First-principles data

DFT-r2SCAN run on Al3AuLa [I4mm, No. 107] finished: net magnetic moment = 0.00 μB per formula unit
DFT-r2SCAN run on CaAu3Ge [P4/nmm] finished: net magnetic moment = 0.00 μB per formula unit
r2SCAN+rVV10 run on CdI2-type MnO2 finished: net magnetic moment = 0.00 μB per formula unit
optB88-vdW run on α-Fe2O3 [R-3c] finished: net magnetic moment = 0.00 μB per formula unit